First-principles data

1. Ca2FeSn2 [C2/m, #12]: DFT (r2SCAN) elastic modulus c11 85.9 GPa, elastic modulus c12 26.4 GPa, elastic modulus c13 29.5 GPa, elastic modulus c22 106 GPa, elastic modulus c23 27.4 GPa, elastic modulus c33 98.1 GPa